Computed values

| crystal | symmetry | method | result |
|---|---|---|---|
| Co7Pt | Fm-3m | DFT (PBEsol) | unit cell volume (Z = 4) 354.9 Å³; volume per atom 11.09 Å³ |
| Ca4CrSe5 | C2/m | r2SCAN+rVV10 | unit cell volume (Z = 4) 971.6 Å³ |
| TaCu2Al | P4/mmm | SevenNet-l3i5 (machine-learned potential) | unit cell volume 56.68 Å³; number of atoms in the cell 4 |
| SrMgO2 | Pnma | PET-OMat-S (machine-learned potential) | unit cell volume (Z = 4) 218.3 Å³; volume per atom 13.64 Å³ |
| B2 MgY | Pm-3m | DFT (PBEsol) | unit cell volume (2 atoms) 53.02 Å³; volume per atom 26.51 Å³ |
| wurtzite AlAs | P63mc | PET-OMat-S (machine-learned potential) | unit cell volume (Z = 2) 94.22 Å³ |
| ZrNbC | R3m | DFT (PBEsol) | unit cell volume (hexagonal axes) 136.7 Å³; number of formula units Z 3 |
| Ca3Y | Pm-3m | TM | unit cell volume 154.9 Å³; number of atoms in the cell 4 |
| La6PdI10 | P-3m1 | r2SCAN+rVV10 | unit cell volume 663.7 Å³; number of atoms in the cell 17 |
| Zn3InGaO6 | R3m | DFT (PBEsol) | unit cell volume (hexagonal axes) 387.7 Å³; number of atoms in the cell 33 |
| Pd2Cu9Au3 | I4/mmm | DFT (PBEsol) | unit cell volume 398.4 Å³; number of atoms in the cell 28 |
| hexagonal Ga2S3 | - | r2SCANh | unit cell volume (Z = 6) 657.0 Å³ |